## lutetium oxide fluoride (R3̄m)
r²SCAN results
volume of the unit cell (hexagonal axes, 18 atoms): 225.2 Å³

## Ba₂Sc₂Te₅ (C2/m)
r²SCAN results
unit cell volume: 1317 Å³
number of atoms in the cell: 36

## TiMoCoAu (P4mm)
PET-OMAD-S (machine-learned potential) results
unit-cell volume (Z = 1): 57.59 Å³
volume per atom: 14.40 Å³

## ordered CuSe₀.₅Te₀.₅ (P6̄m2)
PET-OMat-S (machine-learned potential) results
cell volume V (4 atoms): 75.87 Å³

## Rb₄Hf₃S₁₄ (C2/c)
r2SCAN+rVV10 results
conventional cell volume (84 atoms): 2191 Å³
volume per atom: 26.08 Å³

## ordered W₀.₅Mo₀.₅ (Cmmm)
r²SCAN results
volume of the conventional unit cell (4 atoms): 63.34 Å³
volume per atom: 15.84 Å³

## YFe₂O₄ (R3̄m)
r²SCAN results
unit cell volume (hexagonal axes): 259.6 Å³
number of atoms in the cell: 21

## SnGeSe₂ (Cm)
r2SCAN+rVV10 results
cell volume V: 481.4 Å³
number of formula units Z: 4
volume per atom: 30.09 Å³